Simulation summary

Crystal & Space group & Functional & Result \\
\hline
TiZn12 & I4/mmm & a learned potential, quasi-harmonic to first order, on a structure that the potential relaxed and DFT didn't & average linear thermal expansion coefficient at 300 K (machine-learning potential) 21.1 ppm/K; average Grüneisen parameter at 300 K from a machine-learning potential 2.11; thermal pressure coefficient αK_T at 300 K (MLIP) 5.65 MPa/K; linear thermal expansion coefficient along the a axis at 300 K from a machine-learning potential 20.9 ppm/K; coefficient of thermal expansion in the b direction at 300 K calculated with a machine learning interatomic potential 20.9 ppm/K; α_c (300 K, MLIP) 21.4 ppm/K \\
Zr3B4C & R-3m, #166 & a learned potential, quasi-harmonic to first order, on a structure that the potential relaxed and DFT didn't & average linear thermal expansion coefficient at 300 K (machine-learning potential) 5.0 ppm/K; mean α_L (ML potential, 300–1000 K) 6.5 ppm/K; average Grüneisen parameter at 300 K from a machine-learning potential 1.41; thermal pressure coefficient αK_T at 300 K (MLIP) 3.62 MPa/K; linear thermal expansion coefficient along the a axis at 300 K from a machine-learning potential 4.7 ppm/K; coefficient of thermal expansion in the b direction at 300 K calculated with a machine learning interatomic potential 4.7 ppm/K \\
HfWAl & Imma & a learned potential, quasi-harmonic to first order, on a structure that the potential relaxed and DFT didn't & average linear thermal expansion coefficient at 300 K (machine-learning potential) 6.8 ppm/K; mean α_L (ML potential, 300–1000 K) 7.2 ppm/K; average Grüneisen parameter at 300 K from a machine-learning potential 1.59; thermal pressure coefficient αK_T at 300 K (MLIP) 3.46 MPa/K; linear thermal expansion coefficient along the a axis at 300 K from a machine-learning potential 7.6 ppm/K; coefficient of thermal expansion in the b direction at 300 K calculated with a machine learning interatomic potential 5.4 ppm/K \\
LaBC5 & C2221, #20 & PET-OMat, quasi-harmonic to first order (on a structure that the potential relaxed and DFT didn't) & average linear thermal expansion coefficient at 300 K (machine-learning potential) 5.5 ppm/K; average Grüneisen parameter at 300 K from a machine-learning potential 1.07; linear thermal expansion coefficient along the a axis at 300 K from a machine-learning potential -2.2 ppm/K; coefficient of thermal expansion in the b direction at 300 K calculated with a machine learning interatomic potential -1.1 ppm/K; α_c (300 K, MLIP) 19.7 ppm/K \\
Tm4IrHg3 & P4/mmm, #123 & a learned potential, quasi-harmonic to first order, on a structure that the potential relaxed and DFT didn't & average linear thermal expansion coefficient at 300 K (machine-learning potential) 13.4 ppm/K; mean α_L (ML potential, 300–1000 K) 13.5 ppm/K; average Grüneisen parameter at 300 K from a machine-learning potential 1.97; thermal pressure coefficient αK_T at 300 K (MLIP) 3.60 MPa/K; linear thermal expansion coefficient along the a axis at 300 K from a machine-learning potential 14.9 ppm/K; coefficient of thermal expansion in the b direction at 300 K calculated with a machine learning interatomic potential 14.9 ppm/K \\
Nd2Ni3As4 & P-4m2, #115 & a learned potential, quasi-harmonic to first order, on a structure that the potential relaxed and DFT didn't & average linear thermal expansion coefficient at 300 K (machine-learning potential) 12.3 ppm/K; mean α_L (ML potential, 300–1000 K) 12.8 ppm/K; average Grüneisen parameter at 300 K from a machine-learning potential 1.91; thermal pressure coefficient αK_T at 300 K (MLIP) 4.24 MPa/K; linear thermal expansion coefficient along the a axis at 300 K from a machine-learning potential 15.3 ppm/K; coefficient of thermal expansion in the b direction at 300 K calculated with a machine learning interatomic potential 15.3 ppm/K \\
Na6PdI8 & Fm-3m & a learned potential, quasi-harmonic to first order, on a structure that the potential relaxed and DFT didn't & average linear thermal expansion coefficient at 300 K (machine-learning potential) 33.5 ppm/K; average Grüneisen parameter at 300 K from a machine-learning potential 1.35; thermal pressure coefficient αK_T at 300 K (MLIP) 1.61 MPa/K; linear thermal expansion coefficient along the a axis at 300 K from a machine-learning potential 33.5 ppm/K; coefficient of thermal expansion in the b direction at 300 K calculated with a machine learning interatomic potential 33.5 ppm/K; α_c (300 K, MLIP) 33.5 ppm/K \\
YCrO4 & I41/amd & PET-OMat, quasi-harmonic to first order (on a structure that the potential relaxed and DFT didn't) & average linear thermal expansion coefficient at 300 K (machine-learning potential) 4.9 ppm/K; mean α_L (ML potential, 300–1000 K) 6.0 ppm/K; average Grüneisen parameter at 300 K from a machine-learning potential 0.72; linear thermal expansion coefficient along the a axis at 300 K from a machine-learning potential 2.5 ppm/K; coefficient of thermal expansion in the b direction at 300 K calculated with a machine learning interatomic potential 2.5 ppm/K; α_c (300 K, MLIP) 9.7 ppm/K \\
Li3FeO4 & Cmmm, #65 & a learned potential, quasi-harmonic to first order, on a structure that the potential relaxed and DFT didn't & average linear thermal expansion coefficient at 300 K (machine-learning potential) 20.3 ppm/K; average Grüneisen parameter at 300 K from a machine-learning potential 1.67; thermal pressure coefficient αK_T at 300 K (MLIP) 6.31 MPa/K; linear thermal expansion coefficient along the a axis at 300 K from a machine-learning potential 29.0 ppm/K; coefficient of thermal expansion in the b direction at 300 K calculated with a machine learning interatomic potential 16.6 ppm/K; α_c (300 K, MLIP) 15.3 ppm/K \\
Yb2Tl & Pnma & a learned potential, quasi-harmonic to first order, on a structure that the potential relaxed and DFT didn't & average linear thermal expansion coefficient at 300 K (machine-learning potential) 29.7 ppm/K; average Grüneisen parameter at 300 K from a machine-learning potential 1.68; thermal pressure coefficient αK_T at 300 K (MLIP) 2.32 MPa/K; linear thermal expansion coefficient along the a axis at 300 K from a machine-learning potential 40.9 ppm/K; coefficient of thermal expansion in the b direction at 300 K calculated with a machine learning interatomic potential 25.6 ppm/K; α_c (300 K, MLIP) 22.6 ppm/K \\
half-Heusler ZrIrSb & - & PET-OMAD, quasi-harmonic to first order (on a structure that the potential relaxed and DFT didn't) & average linear thermal expansion coefficient at 300 K (machine-learning potential) 7.3 ppm/K; mean α_L (ML potential, 300–1000 K) 7.6 ppm/K; average Grüneisen parameter at 300 K from a machine-learning potential 1.71; linear thermal expansion coefficient along the a axis at 300 K from a machine-learning potential 7.3 ppm/K; coefficient of thermal expansion in the b direction at 300 K calculated with a machine learning interatomic potential 7.3 ppm/K; α_c (300 K, MLIP) 7.3 ppm/K \\
Cu2S & Pbcm & a learned potential, quasi-harmonic to first order, on a structure that the potential relaxed and DFT didn't & average linear thermal expansion coefficient at 300 K (machine-learning potential) 27.3 ppm/K; average Grüneisen parameter at 300 K from a machine-learning potential 1.61; thermal pressure coefficient αK_T at 300 K (MLIP) 3.95 MPa/K; linear thermal expansion coefficient along the a axis at 300 K from a machine-learning potential 27.5 ppm/K; coefficient of thermal expansion in the b direction at 300 K calculated with a machine learning interatomic potential 7.8 ppm/K; α_c (300 K, MLIP) 46.6 ppm/K \\
Zr5Rh3H & P63/mcm, #193 & a learned potential, quasi-harmonic to first order, on a structure that the potential relaxed and DFT didn't & average linear thermal expansion coefficient at 300 K (machine-learning potential) 10.9 ppm/K; average Grüneisen parameter at 300 K from a machine-learning potential 2.28; thermal pressure coefficient αK_T at 300 K (MLIP) 5.08 MPa/K; linear thermal expansion coefficient along the a axis at 300 K from a machine-learning potential 0.7 ppm/K; coefficient of thermal expansion in the b direction at 300 K calculated with a machine learning interatomic potential 0.7 ppm/K; α_c (300 K, MLIP) 31.4 ppm/K \\
Zr5IrBi3 & P63/mcm, #193 & a learned potential, quasi-harmonic to first order, on a structure that the potential relaxed and DFT didn't & average linear thermal expansion coefficient at 300 K (machine-learning potential) 10.3 ppm/K; mean α_L (ML potential, 300–1000 K) 10.6 ppm/K; average Grüneisen parameter at 300 K from a machine-learning potential 1.94; thermal pressure coefficient αK_T at 300 K (MLIP) 3.55 MPa/K; linear thermal expansion coefficient along the a axis at 300 K from a machine-learning potential 10.2 ppm/K; coefficient of thermal expansion in the b direction at 300 K calculated with a machine learning interatomic potential 10.2 ppm/K \\
PrBr3 & P63/m, #176 & PET-OMat, quasi-harmonic to first order (on a structure that the potential relaxed and DFT didn't) & average linear thermal expansion coefficient at 300 K (machine-learning potential) 27.2 ppm/K; linear thermal expansion coefficient along the a axis at 300 K from a machine-learning potential 43.1 ppm/K; coefficient of thermal expansion in the b direction at 300 K calculated with a machine learning interatomic potential 43.1 ppm/K; α_c (300 K, MLIP) -4.6 ppm/K \\
La3VSb5 & P63/mcm & a learned potential, quasi-harmonic to first order, on a structure that the potential relaxed and DFT didn't & average linear thermal expansion coefficient at 300 K (machine-learning potential) 15.2 ppm/K; average Grüneisen parameter at 300 K from a machine-learning potential 2.00; thermal pressure coefficient αK_T at 300 K (MLIP) 2.99 MPa/K; linear thermal expansion coefficient along the a axis at 300 K from a machine-learning potential 13.7 ppm/K; coefficient of thermal expansion in the b direction at 300 K calculated with a machine learning interatomic potential 13.7 ppm/K; α_c (300 K, MLIP) 18.3 ppm/K \\